Computed values

When cubic TiSiO₄ (titanium orthosilicate) [F-43m] is calculated with PBEsol, the volume of the conventional unit cell is 494.5 Å³, the number of atoms in the cell is 24 and the volume per atom is 20.61 Å³.
We ran PBE on alpha-cristobalite silicon dioxide [P4₁2₁2] and found that its volume of the unit cell is 170.0 Å³ and its number of atoms in the cell is 12.
We ran PBEsol on rhombohedral CoFeCr₂O₆ [R3] and found that its conventional cell volume (hexagonal axes) is 279.6 Å³ and its number of atoms in the cell is 30.
We ran r2SCAN on rhombohedral HgMg₁₇Si₉ [R3] and found that its unit cell volume (hexagonal axes, Z = 3) is 1718 Å³ and its volume per atom is 21.21 Å³.
We ran PBEsol on rock salt NaCl [Fm-3m] and found that its volume of the conventional unit cell is 175.2 Å³ and its number of atoms in the cell is 8.
When rhombohedral CoMn₃Nb₂ [R-3m] is calculated with r2SCAN, the unit cell volume (hexagonal axes, Z = 3) is 251.8 Å³ and the volume per atom is 13.99 Å³.
When tetragonal Nb₂TiZr [P4mm] is calculated with r2SCAN, the unit-cell volume (4 atoms) is 76.96 Å³.
When monoclinic CrSr₂NaF₈ [P2₁/c] is calculated with r²SCAN+U, the unit-cell volume (48 atoms) is 663.4 Å³.
We ran HSE06 on ScAl3N4 [Pm-3m] and found that its unit cell volume (8 atoms) is 72.96 Å³.
When Ba2MgZnAs4 [I-4m2] is calculated with r2SCAN, the volume of the unit cell (16 atoms) is 413.5 Å³.
When Sb [P4/mmm] is calculated with r2SCAN, the unit cell volume is 29.41 Å³ and the number of atoms in the cell is 1.
When tetragonal Zn₃Ir₃Ni₂ [P4/mmm] is calculated with PBEsol, the volume of the unit cell (Z = 1) is 101.4 Å³.